First-principles data

compound	symmetry	system	theory	remark	result
monoclinic Y2ZnO4	C2/m, #12	missing Y atom, lattice site 4i, frac. coords [0.11, 0, 0.45]	r2SCAN with HSE06 band edges	-	emission width at 300 K (electron capture at charge -2) 0.65 eV
wurtzite gallium nitride	P63mc, #186	pair made of O replacing N and interstitial H	r²SCAN	-	transition level above valence band (+2/0) 1.48 eV
CdSbP	C2	+0.5% uniaxial strain along [100]	HSE06	without LO-TO splitting	highest zone-center phonon 437 cm-1
monoclinic SrCuCrTe3	P21/m, #11	-	r2SCAN+rVV10	-	energy above hull 61 meV/atom; cohesive energy 3.74 eV/atom; density 6.12 g/cm³; formation energy with spin-orbit coupling -0.839 eV/atom
rhombohedral Mn3TiSe6	R3, #146	-	r²SCAN	-	mean phonon frequency (Mn) 159 cm-1; mean phonon frequency (Ti) 159 cm-1; mean phonon frequency (Se) 128 cm-1
monoclinic Sr5CaO6	C2/m, #12	-	r²SCAN	-	rms displacement along one axis at 298 K (Sr) 0.076 Å; rms displacement along one axis at 298 K (Ca) 0.082 Å; rms displacement along one axis at 298 K (O) 0.087 Å
Sn4S3Se5	P3m1	P substituting for Se (site 2 of 5), 1 in 15	DSH	-	net spin moment of the cell 1 μB; largest spin moment on one atom 0.296 μB
monoclinic Sc2PdSi3	Cm, #8	-	r²SCAN	-	mean interband ε2 from 800 to 2500 nm 48